Calculated properties

monoclinic Ti₂SiN₄ (space group Pm) by r2SCAN meta-GGA => calculated density 3.87 g/cm³, energy relative to the most stable decomposition products 79 meV per atom, cohesive energy per atom 6.23 eV/atom, total DOS at the Fermi energy 0.17 per eV per atom
monoclinic NiTi₂S₄ (space group C2/m) by r2SCAN meta-GGA => logarithmic derivative of the magnetic moment with respect to volume 5.16, modulus of hydrostatic compression 79.1 GPa
nitratine (NaNO3) (space group R-3c), (10-14) surface, ending in O over NaNO, from the bulk band edges by HSE06 hybrid DFT => E_vac − E_VBM 8.0 eV
Na2Sn(BO3)2 (space group R-3) by r2SCAN meta-GGA => nearest-neighbour B–O distance 1.38 angstrom, nearest-neighbour Sn–O distance 2.06 angstrom, nearest-neighbour Na–O distance 2.30 angstrom
CuAgZn2 (space group I-4m2) by r2SCAN meta-GGA => average net Bader charge per Cu atom -0.09 e, average net Bader charge per Ag atom -0.35 e, average net Bader charge per Zn atom 0.22 e
monoclinic Lu₂In₃P₅ (space group Pm) by r2SCAN+rVV10 => ΔEf -0.9 eV/atom
tetragonal In₂SnS (space group I4̄2d) by r2SCAN+rVV10 => DOS at the Fermi level (SOC included) 0.00 per eV per atom
orthorhombic MnSbSe₂Br (space group Pnma) by r2SCAN+rVV10 and PBEsol+U => frequency of the strongest IR mode 133 1/cm, integrated molar absorption coefficient of the strongest IR band 394 km/mol, sum of IR intensities 1572 km/mol, wavenumber of the highest-lying longitudinal polar phonon 231 1/cm